First-principles data

Q: What does HSE12s give for the orthorhombic Al1 P3 Si1(001) surface in Pnma, no. 62 (t_film = 6.1 Å)?
A: The surface electron affinity χ is 3.78 eV.

Task: estimate the r2SCAN+rVV10 result for orthorhombic Al2 Ba1 Se2 Te2 in Cccm, no. 66 (remark: without LO-TO splitting).
Answer: ω_max(Γ) 404 cm-1

Task: estimate the HSE06 hybrid DFT result for monoclinic I1 Li3 Te1 in P21/m, no. 11.
Answer: theoretical smallest direct gap 3.65 eV, theoretical band gap with SOC 3.38 eV and theoretical minimum direct band gap with spin-orbit coupling 3.38 eV

Q: What does r2SCAN+U give for monoclinic Cr2 O5 P1 in C2/c, no. 15 (300 K)?
A: The lattice thermal conductivity is 6.6 W/(m K), the lattice thermal conductivity without isotope scattering is 6.7 W/(m K), the lattice thermal conductivity of a polycrystal with 100 nm grains is 4.8 W/(m K), the phononic thermal diffusivity is 2.7 mm²/s, the isochoric heat capacity per unit volume is 2.50 MJ/(m³ K) and the anharmonic linewidth/frequency (heat-capacity-weighted, %) is 1.8.

Task: estimate the r2SCAN meta-GGA result for monoclinic Al3 Ca1 Pd1 in P21/m, no. 11.
Answer: bare conduction-electron plasma energy Ep 4.86 eV, smallest principal value of unscreened ħω_p 3.72 eV, lowest bulk plasmon energy 14.29 eV, quasi-static Q_LSPR (−ε1/ε2) at 633 nm 0.41, solar absorptance of an opaque sample 35 % and fraction of daylight transmitted by a 10-nm-thick film 26 %

Task: estimate the r2SCAN meta-GGA result for monoclinic C3 Ti4 V2 Zn3 in C2/c, no. 15.
Answer: 3d orbital population per Ti atom (occupied states) 2.9, occupied Ti 3d band center relative to the Fermi level -2.23 eV, 3d orbital population per V atom (occupied states) 3.9, occupied V 3d band center relative to the Fermi level -2.21 eV, 3d orbital population per Zn atom (occupied states) 9.9 and occupied Zn 3d band center relative to the Fermi level -6.91 eV

Task: estimate the HSE06 hybrid DFT result for orthorhombic Ca5 Ge1 Sb2 in Pnma, no. 62.
Answer: theoretical smallest direct gap 0.65 eV, theoretical band gap with SOC 0.60 eV and theoretical minimum direct band gap with spin-orbit coupling 0.60 eV

Task: estimate the r2SCAN+U result for rhombohedral B4 Fe3 Nd1 O12 in R32, no. 155.
Answer: 2p orbital population per O atom (occupied states) 5.0 and barycentre of the filled part of the O 2p band referenced to the valence band edge Ev -3.17 eV

Task: estimate the r2SCAN + spin-orbit coupling result for electrons in Na3RhH6 in Pnma.
Answer: S at carrier concentration 1e+18 cm⁻³ and T = 900 K -652 μV K⁻¹, S at carrier concentration 1e+19 cm⁻³ and T = 900 K -454 μV K⁻¹, S at carrier concentration 1e+20 cm⁻³ and T = 900 K -261 μV K⁻¹ and S at carrier concentration 1e+21 cm⁻³ and T = 900 K -94 μV K⁻¹

Q: What does r2SCAN meta-GGA give for trigonal Al1 Cu2 O4 Sc1 in P-3m1, no. 164?
A: The ε∞ is 5.39, the lattice contribution to the permittivity ε_latt is 5.36, the index of refraction (n) is 2.32, the refractive index anisotropy (Δn) is 0.261, the electronic zero-frequency reflectivity R(0) is 0.158 and the electronic polarizability αe is 12.8 Å³ per formula unit.

Task: estimate the HSE06 + spin-orbit coupling result for n-type carriers in rhombohedral K1 S2 Y1 in R-3m, no. 166.
Answer: S at carrier concentration 1e+18 cm⁻³ and T = 900 K -682 μV K⁻¹, S at carrier concentration 1e+19 cm⁻³ and T = 900 K -484 μV K⁻¹, S at carrier concentration 1e+20 cm⁻³ and T = 900 K -289 μV K⁻¹ and S at carrier concentration 1e+21 cm⁻³ and T = 900 K -119 μV K⁻¹

Task: estimate the r2SCAN+rVV10 result for triclinic C5H10Cl4N3O2P3 in P-1, no. 2.
Answer: density of states effective mass for electrons 5.3 m_e, effective density of states in the conduction band at 300 K 3.1e+20 per cm³, energy difference between the first and second conduction bands 0.11 eV, effective hole mass 11 m_e, DOS effective mass m*_DOS (holes) 7.8 m_e and 300 K effective density of valence-band states NV 5.4e+20 per cm³

Q: What does PET-OMat-S (machine-learned potential) give for tetragonal In1 P1 S4 in I-4, no. 82?
A: The formation energy per atom is -0.39 eV per atom.

Q: What does r2SCAN meta-GGA give for rhombohedral Mg1 Se7 Zn6 in R3m, no. 160?
A: The theoretical density is 4.953 g/cm³, the mean distance to the closest neighbouring atom is 2.458 Å, the lattice parameter a is 4.031 Å, the unit-cell edge length c is 69.28 Å and the average of the 4 shortest interatomic distances from the Se site is 2.471 Å.

Q: What does QSGW with the vertex give for alpha-RbN3?
A: The vertex-corrected QSGW band gap is 8.17 eV and the vertex-corrected QSGW direct band gap is 8.17 eV.

Task: estimate the r2SCAN+rVV10 with HSE06 band edges result for silicon replacing nitrogen in triclinic C9H10N4S2 in P-1, no. 2 (Wyckoff site 2i, x = 0.28, y = 0.49, z = 0.97).
Answer: unpaired electron count at charge +1 0.00, unpaired electron count at charge 0 1 and unpaired electron count at charge -1 0.00